Simulation summary

formula & space group & functional & result \\
\hline
orthorhombic LiCaCu$_4$ & Cmmm & AM05 & unit-cell volume 183.0 Å³; number of formula units Z 2; volume per atom 15.25 Å³ \\
Ca-Hf-Ti-Ir compound CaHfTiIr2 & I-4m2, tetragonal & r²SCAN & unit cell volume (10 atoms) 207.0 Å³ \\
simple cubic Ge & Pm$\bar{3}$m & r²SCAN & cell volume V (1 atom) 19.11 Å³; volume per atom 19.11 Å³ \\
potassium praseodymium uranium sulfide K3Pr3US8 & R-3m, rhombohedral & r2SCAN+rVV10 & unit-cell volume (hexagonal axes) 1326 Å³; number of atoms in the cell 45 \\